At the r2SCAN+U level, a random alloy of GdTixMn1−xO3 (x = 0.75) (Pnma) shows a formation energy of -3.4 eV atom⁻¹. At the r²SCAN level, Ta2RhPt (I4/mmm) shows a formation energy of -0.6 eV atom⁻¹.